First-principles data

Task: estimate the r²SCAN result for Ba<sub>2</sub>Ag<sub>3</sub>Ga (Imm2).
Answer: ⟨V<sub>Bader</sub>⟩(Ba) 29.3 Å³, ⟨V<sub>Bader</sub>⟩(Ag) 30.3 Å³ and ⟨V<sub>Bader</sub>⟩(Ga) 28.6 Å³